Calculated properties

Within r2SCAN, Hf3NiRh2Ga3 (P-62m) is found to have an optical reflectivity R at 450 nm of 52 %, an optical reflectivity R at 550 nm of 49 %, an optical reflectivity R at 633 nm of 51 % and an optical reflectivity R at 650 nm of 51 %.

Within r²SCAN+rVV10 with HSE06 band edges, As_Te in BiSiTe3 (P-31m) (optimal growth conditions for forming the defect) is found to have a formation energy with the Fermi level at midgap of 0.31 eV.

NaPdPb (Fmmm) was studied in r2SCAN, where its interband imaginary permittivity ε″ at 3 eV equals 9.2 and its interband imaginary permittivity ε″ at 5 eV equals 4.7.

Within HSE06, MnF3 (P321) is found to have a computed minimum direct energy gap of 2.59 eV.

Within r2SCAN, Sr2Ag3Sn (Pmc2_1) is found to have a second-order elastic constant C11 of 98.6 GPa, a second-order elastic constant C12 of 39.7 GPa, a second-order elastic constant C13 of 20.0 GPa, a second-order elastic constant C22 of 72.0 GPa, a second-order elastic constant C23 of 30.1 GPa and a second-order elastic constant C33 of 63.2 GPa.

Within r2SCAN, Fe4Al3B2 (P4/mmm) is found to have a N_3d(EF) of Fe in states/(eV·Fe atom) of 0.52, a N_3p(EF) of Al in states/(eV·Al atom) of 0.080 and a N_2p(EF) of B in states/(eV·B atom) of 0.095.

CsNaGe2Br6 (C2/c) was studied in r²SCAN+rVV10, where its volume per atom equals 34.4 Å³/atom.

Se_Zn in Zn3TeSe2 (Cc) (Wyck. 4a, frac. coords. 0.03 0.41 0.02) was studied in r²SCAN+rVV10 with HSE06 band edges, where its unpaired-electron count n_unp at a net charge of +2 equals 0.00, its unpaired-electron count n_unp at a net charge of +1 equals 1, its unpaired-electron count n_unp at a net charge of 0 equals 0.00, its unpaired-electron count n_unp at a net charge of -1 equals 1 and its unpaired-electron count n_unp at a net charge of -2 equals 0.00.